First-principles data

Ag2BiO3 in Pnn2, orthorhombic, mobile holes (h⁺)
functional: HSE06 + SOC
S at carrier concentration 1e+18 cm⁻³ and T = 300 K: 508 μV/K
S at carrier concentration 1e+19 cm⁻³ and T = 300 K: 312 μV/K
S at carrier concentration 1e+20 cm⁻³ and T = 300 K: 136 μV/K
S at carrier concentration 1e+21 cm⁻³ and T = 300 K: 44 μV/K

PrAgPb in P63mc, holes
functional: HSE06 hybrid DFT
S at carrier concentration 1e+18 cm⁻³ and T = 300 K: -16 μV/K
S at carrier concentration 1e+19 cm⁻³ and T = 300 K: -16 μV/K
S at carrier concentration 1e+20 cm⁻³ and T = 300 K: -15 μV/K
S at carrier concentration 1e+21 cm⁻³ and T = 300 K: 8 μV/K

LiNbO3-type ZnTiO3 in R3c, rhombohedral, negative charge carriers (e⁻)
functional: r²SCAN + SOC
S at carrier concentration 1e+18 cm⁻³ and T = 300 K: -811 μV/K
S at carrier concentration 1e+19 cm⁻³ and T = 300 K: -613 μV/K
S at carrier concentration 1e+20 cm⁻³ and T = 300 K: -415 μV/K
S at carrier concentration 1e+21 cm⁻³ and T = 300 K: -223 μV/K

PbTe2 in Pa-3, electrons
functional: HSE06 + SOC
S at carrier concentration 1e+18 cm⁻³ and T = 300 K: -106 μV/K
S at carrier concentration 1e+19 cm⁻³ and T = 300 K: -112 μV/K
S at carrier concentration 1e+20 cm⁻³ and T = 300 K: -147 μV/K
S at carrier concentration 1e+21 cm⁻³ and T = 300 K: -77 μV/K

Ca2Bi in I4/mmm, tetragonal, mobile holes (h⁺)
functional: HSE06 + SOC
S at carrier concentration 1e+18 cm⁻³ and T = 300 K: 606 μV/K
S at carrier concentration 1e+19 cm⁻³ and T = 300 K: 409 μV/K
S at carrier concentration 1e+20 cm⁻³ and T = 300 K: 222 μV/K
S at carrier concentration 1e+21 cm⁻³ and T = 300 K: 87 μV/K

half-Heusler TaCoSn in F-43m, electrons
functional: r²SCAN + SOC
remark: The undoped crystal's own electrons and holes change the coefficient by 10 μV/K or more up to 10¹⁸ per cm³ at 900 K, and the second set's often at heavier doping and lower temperature too. Those values hang on the gap, and on giving electrons and holes the same relaxation time. HSE06 gives these bands a gap of 1.44 eV
S at carrier concentration 1e+18 cm⁻³ and T = 300 K: -602 μV/K
S at carrier concentration 1e+19 cm⁻³ and T = 300 K: -405 μV/K
S at carrier concentration 1e+20 cm⁻³ and T = 300 K: -215 μV/K
S at carrier concentration 1e+21 cm⁻³ and T = 300 K: -75 μV/K

LiAlP2S6 in C2/c, monoclinic, mobile holes (h⁺)
functional: HSE06 + SOC
S at carrier concentration 1e+18 cm⁻³ and T = 300 K: 650 μV/K
S at carrier concentration 1e+19 cm⁻³ and T = 300 K: 452 μV/K
S at carrier concentration 1e+20 cm⁻³ and T = 300 K: 257 μV/K
S at carrier concentration 1e+21 cm⁻³ and T = 300 K: 82 μV/K

o-P2O5, negative charge carriers (e⁻)
functional: HSE06 + SOC
S at carrier concentration 1e+18 cm⁻³ and T = 300 K: -414 μV/K
S at carrier concentration 1e+19 cm⁻³ and T = 300 K: -222 μV/K
S at carrier concentration 1e+20 cm⁻³ and T = 300 K: -73 μV/K

BiGaCl4 in C2/c, monoclinic, negative charge carriers (e⁻)
functional: r²SCAN + SOC
S at carrier concentration 1e+18 cm⁻³ and T = 300 K: -588 μV/K
S at carrier concentration 1e+19 cm⁻³ and T = 300 K: -390 μV/K
S at carrier concentration 1e+20 cm⁻³ and T = 300 K: -197 μV/K
S at carrier concentration 1e+21 cm⁻³ and T = 300 K: -44 μV/K

Nb2SbO7F in Cmmm, electrons
functional: HSE06 + SOC
S at carrier concentration 1e+18 cm⁻³ and T = 300 K: -363 μV/K
S at carrier concentration 1e+19 cm⁻³ and T = 300 K: -177 μV/K
S at carrier concentration 1e+20 cm⁻³ and T = 300 K: -73 μV/K
S at carrier concentration 1e+21 cm⁻³ and T = 300 K: -65 μV/K

LiBiF6 in R-3, rhombohedral, mobile holes (h⁺)
functional: r²SCAN + SOC
remark: The holes are so heavy that they may hop rather than move in bands, which the calculation assumes
S at carrier concentration 1e+18 cm⁻³ and T = 300 K: 880 μV/K
S at carrier concentration 1e+19 cm⁻³ and T = 300 K: 682 μV/K
S at carrier concentration 1e+20 cm⁻³ and T = 300 K: 484 μV/K
S at carrier concentration 1e+21 cm⁻³ and T = 300 K: 285 μV/K

LiY3Si2O8F2 in C2/c, holes
functional: r²SCAN + SOC
remark: The holes are so heavy that they may hop rather than move in bands, which the calculation assumes
S at carrier concentration 1e+18 cm⁻³ and T = 300 K: 718 μV/K
S at carrier concentration 1e+19 cm⁻³ and T = 300 K: 520 μV/K
S at carrier concentration 1e+20 cm⁻³ and T = 300 K: 322 μV/K

Pt5AlP in P4/mmm, holes
functional: HSE06 + SOC
S at carrier concentration 1e+18 cm⁻³ and T = 300 K: 0 μV/K
S at carrier concentration 1e+19 cm⁻³ and T = 300 K: 0 μV/K
S at carrier concentration 1e+20 cm⁻³ and T = 300 K: 1 μV/K
S at carrier concentration 1e+21 cm⁻³ and T = 300 K: 6 μV/K

CuSc5S8 in F-43m, cubic, negative charge carriers (e⁻)
functional: r²SCAN + SOC
remark: The undoped crystal's own electrons and holes change the coefficient by 10 μV/K or more up to 10¹⁸ per cm³ at 900 K, and the second set's often at heavier doping and lower temperature too. Those values hang on the gap, and on giving electrons and holes the same relaxation time. r2SCAN usually makes a gap too narrow. HSE06 gives these bands a gap of 2.09 eV
S at carrier concentration 1e+18 cm⁻³ and T = 300 K: -554 μV/K
S at carrier concentration 1e+19 cm⁻³ and T = 300 K: -358 μV/K
S at carrier concentration 1e+20 cm⁻³ and T = 300 K: -177 μV/K
S at carrier concentration 1e+21 cm⁻³ and T = 300 K: -51 μV/K

Ge2S3 in Pnma, orthorhombic, negative charge carriers (e⁻)
functional: r²SCAN + SOC
remark: The undoped crystal's own electrons and holes change the coefficient by 10 μV/K or more up to 10¹⁸ per cm³ at 600 K and up to 10¹⁹ at 900 K, and the second set's often at heavier doping and lower temperature too. Those values hang on the gap, and on giving electrons and holes the same relaxation time. r2SCAN usually makes a gap too narrow. HSE06 gives these bands a gap of 0.99 eV
S at carrier concentration 1e+18 cm⁻³ and T = 300 K: -606 μV/K
S at carrier concentration 1e+19 cm⁻³ and T = 300 K: -408 μV/K
S at carrier concentration 1e+20 cm⁻³ and T = 300 K: -213 μV/K
S at carrier concentration 1e+21 cm⁻³ and T = 300 K: -55 μV/K

CaSeO3 in P21/c, monoclinic, mobile holes (h⁺)
functional: r²SCAN + SOC
S at carrier concentration 1e+18 cm⁻³ and T = 300 K: 760 μV/K
S at carrier concentration 1e+19 cm⁻³ and T = 300 K: 562 μV/K
S at carrier concentration 1e+20 cm⁻³ and T = 300 K: 364 μV/K
S at carrier concentration 1e+21 cm⁻³ and T = 300 K: 172 μV/K

LiBeP in P4/nmm, tetragonal, negative charge carriers (e⁻)
functional: HSE06 + SOC
S at carrier concentration 1e+18 cm⁻³ and T = 300 K: -382 μV/K
S at carrier concentration 1e+19 cm⁻³ and T = 300 K: -193 μV/K
S at carrier concentration 1e+20 cm⁻³ and T = 300 K: -58 μV/K
S at carrier concentration 1e+21 cm⁻³ and T = 300 K: -62 μV/K

Rb3Co(CN)6 in P21/c, monoclinic, mobile holes (h⁺)
functional: HSE06 + SOC
remark: The holes are so heavy that they may hop rather than move in bands, which the calculation assumes
S at carrier concentration 1e+18 cm⁻³ and T = 300 K: 736 μV/K
S at carrier concentration 1e+19 cm⁻³ and T = 300 K: 538 μV/K
S at carrier concentration 1e+20 cm⁻³ and T = 300 K: 339 μV/K
S at carrier concentration 1e+21 cm⁻³ and T = 300 K: 142 μV/K

Rb2Pt(CN)4 in Imma, orthorhombic, mobile holes (h⁺)
functional: r²SCAN + SOC
S at carrier concentration 1e+18 cm⁻³ and T = 300 K: 657 μV/K
S at carrier concentration 1e+19 cm⁻³ and T = 300 K: 458 μV/K
S at carrier concentration 1e+20 cm⁻³ and T = 300 K: 257 μV/K
S at carrier concentration 1e+21 cm⁻³ and T = 300 K: 39 μV/K

Y6PdBr10 in P-1, triclinic, mobile holes (h⁺)
functional: r²SCAN + SOC
remark: The undoped crystal's own electrons and holes change the coefficient by 10 μV/K or more up to 10¹⁹ per cm³ at 600 K and up to 10²⁰ at 900 K, and the second set's often at heavier doping and lower temperature too. Those values, of which some even have their sign reversed, hang on the gap, and on giving electrons and holes the same relaxation time. r2SCAN usually makes a gap too narrow. HSE06 gives these bands a gap of 0.72 eV
S at carrier concentration 1e+18 cm⁻³ and T = 300 K: 569 μV/K
S at carrier concentration 1e+19 cm⁻³ and T = 300 K: 372 μV/K
S at carrier concentration 1e+20 cm⁻³ and T = 300 K: 187 μV/K
S at carrier concentration 1e+21 cm⁻³ and T = 300 K: 43 μV/K

MgBeSi2As4 in I-4, tetragonal, negative charge carriers (e⁻)
functional: r²SCAN + SOC
S at carrier concentration 1e+18 cm⁻³ and T = 300 K: -398 μV/K
S at carrier concentration 1e+19 cm⁻³ and T = 300 K: -215 μV/K
S at carrier concentration 1e+20 cm⁻³ and T = 300 K: -115 μV/K
S at carrier concentration 1e+21 cm⁻³ and T = 300 K: -44 μV/K

wurtsalt ZnZrN2, mobile holes (h⁺)
functional: HSE06 + SOC
S at carrier concentration 1e+18 cm⁻³ and T = 300 K: 503 μV/K
S at carrier concentration 1e+19 cm⁻³ and T = 300 K: 310 μV/K
S at carrier concentration 1e+20 cm⁻³ and T = 300 K: 141 μV/K
S at carrier concentration 1e+21 cm⁻³ and T = 300 K: 45 μV/K

LiLaO2 in P21/c, monoclinic, negative charge carriers (e⁻)
functional: r²SCAN + SOC
S at carrier concentration 1e+18 cm⁻³ and T = 300 K: -616 μV/K
S at carrier concentration 1e+19 cm⁻³ and T = 300 K: -418 μV/K
S at carrier concentration 1e+20 cm⁻³ and T = 300 K: -230 μV/K
S at carrier concentration 1e+21 cm⁻³ and T = 300 K: -91 μV/K

Bi4SiSe7 in P-3m1, trigonal, negative charge carriers (e⁻)
functional: HSE06 + SOC
S at carrier concentration 1e+18 cm⁻³ and T = 300 K: -265 μV/K
S at carrier concentration 1e+19 cm⁻³ and T = 300 K: -109 μV/K
S at carrier concentration 1e+20 cm⁻³ and T = 300 K: -37 μV/K

LuPt2B in P6222, electrons
functional: r²SCAN + SOC
remark: The undoped crystal's own electrons and holes change the coefficient by 10 μV/K or more up to 10²⁰ per cm³ at 300 K, up to 10²¹ at 600 K and up to 10²¹ at 900 K, and the second set's often at heavier doping and lower temperature too. Those values, of which some even have their sign reversed, hang on the overlap, and on giving electrons and holes the same relaxation time. r2SCAN can close a real gap. HSE06 gives these bands no gap
S at carrier concentration 1e+18 cm⁻³ and T = 300 K: 14 μV/K
S at carrier concentration 1e+19 cm⁻³ and T = 300 K: 13 μV/K
S at carrier concentration 1e+20 cm⁻³ and T = 300 K: 10 μV/K
S at carrier concentration 1e+21 cm⁻³ and T = 300 K: -31 μV/K

Mg2Ge3O8 in C2/m, monoclinic, negative charge carriers (e⁻)
functional: HSE06 + SOC
S at carrier concentration 1e+18 cm⁻³ and T = 300 K: -358 μV/K
S at carrier concentration 1e+19 cm⁻³ and T = 300 K: -172 μV/K
S at carrier concentration 1e+20 cm⁻³ and T = 300 K: -49 μV/K

NbRhSn in F-43m, holes
functional: r²SCAN + SOC
remark: The undoped crystal's own electrons and holes change the coefficient by 10 μV/K or more up to 10¹⁹ per cm³ at 900 K, and the second set's often at heavier doping and lower temperature too. Those values hang on the gap, and on giving electrons and holes the same relaxation time. HSE06 gives these bands a gap of 1.28 eV
S at carrier concentration 1e+18 cm⁻³ and T = 300 K: 550 μV/K
S at carrier concentration 1e+19 cm⁻³ and T = 300 K: 355 μV/K
S at carrier concentration 1e+20 cm⁻³ and T = 300 K: 188 μV/K
S at carrier concentration 1e+21 cm⁻³ and T = 300 K: 107 μV/K

KPb2Br5 in I4/mcm, holes
functional: r²SCAN + SOC
S at carrier concentration 1e+18 cm⁻³ and T = 300 K: 714 μV/K
S at carrier concentration 1e+19 cm⁻³ and T = 300 K: 516 μV/K
S at carrier concentration 1e+20 cm⁻³ and T = 300 K: 320 μV/K
S at carrier concentration 1e+21 cm⁻³ and T = 300 K: 134 μV/K

MgHg2Cd2Te5 in I-4m2, tetragonal, mobile holes (h⁺)
functional: r²SCAN + SOC
remark: The undoped crystal's own electrons and holes change the coefficient by 10 μV/K or more up to 10¹⁸ per cm³ at 600 K and up to 10¹⁹ at 900 K, and the second set's often at heavier doping and lower temperature too. Those values, of which some even have their sign reversed, hang on the gap, and on giving electrons and holes the same relaxation time. r2SCAN usually makes a gap too narrow. HSE06 gives these bands a gap of 0.77 eV
S at carrier concentration 1e+18 cm⁻³ and T = 300 K: 454 μV/K
S at carrier concentration 1e+19 cm⁻³ and T = 300 K: 267 μV/K
S at carrier concentration 1e+20 cm⁻³ and T = 300 K: 110 μV/K
S at carrier concentration 1e+21 cm⁻³ and T = 300 K: 29 μV/K

ZnRh2O4 spinel, negative charge carriers (e⁻)
functional: HSE06 + SOC
S at carrier concentration 1e+18 cm⁻³ and T = 300 K: -577 μV/K
S at carrier concentration 1e+19 cm⁻³ and T = 300 K: -380 μV/K
S at carrier concentration 1e+20 cm⁻³ and T = 300 K: -191 μV/K
S at carrier concentration 1e+21 cm⁻³ and T = 300 K: -59 μV/K

1:2 ordered perovskite Ba3CaNb2O9, mobile holes (h⁺)
functional: r²SCAN + SOC
S at carrier concentration 1e+18 cm⁻³ and T = 300 K: 756 μV/K
S at carrier concentration 1e+19 cm⁻³ and T = 300 K: 558 μV/K
S at carrier concentration 1e+20 cm⁻³ and T = 300 K: 360 μV/K
S at carrier concentration 1e+21 cm⁻³ and T = 300 K: 170 μV/K

Rb3ScF6 in Fm-3m, cubic, negative charge carriers (e⁻)
functional: HSE06 + SOC
S at carrier concentration 1e+18 cm⁻³ and T = 300 K: -412 μV/K
S at carrier concentration 1e+19 cm⁻³ and T = 300 K: -220 μV/K
S at carrier concentration 1e+20 cm⁻³ and T = 300 K: -73 μV/K